Computed values

According to PET-OMat-S (machine-learned potential), cubic In₃MgCo (space group Pm-3m, #221) has a shear modulus (Hill average) of 16.85 GPa, a Young's modulus (Hill average) of 45.65 GPa, an elastic constant C11 of 125.4 GPa, an elastic constant C12 of 15.88 GPa, an elastic constant C44 of 5.45 GPa and a highest zone-centre vibration of the computed cell of 275.1 cm⁻¹.

According to rVV10, 2H-tungsten(IV) telluride has a shear modulus (Hill average) of 29.01 GPa, a Young's modulus (Hill average) of 70.36 GPa, an elastic constant C11 of 121.5 GPa, an elastic constant C12 of 25.96 GPa, an elastic constant C13 of 14.17 GPa and an elastic constant C33 of 50.95 GPa. In experiments on WTe2 (Pmn21), the Young's modulus is 149.1 GPa (monolayer).

According to PET-MAD-S 1.6 (machine-learned potential), hexagonal InRuZr₆Si (space group P-6, #174) has a shear modulus (Hill average) of 42.65 GPa, a Young's modulus (Hill average) of 111.8 GPa, a highest zone-centre vibration of the computed cell of 296.3 cm⁻¹, an energy of mixing from Zr6RuSi2 and Zr6RuIn2 in the P-62m structure of -16.00 meV/atom, a Poisson's ratio (Hill average) of 0.311 and a longitudinal speed of sound in a polycrystal of 4.738 km/s.

At the SevenNet-0 (machine-learned potential) level, cubic CuCr₃ (space group Pm-3n, #223) shows a shear modulus (Hill average) of 61.86 GPa, a Young's modulus (Hill average) of 170.4 GPa, an elastic constant C11 of 341.6 GPa, an elastic constant C12 of 176.5 GPa, an elastic constant C44 of 50.92 GPa and a highest zone-centre vibration of the computed cell of 280.0 cm⁻¹.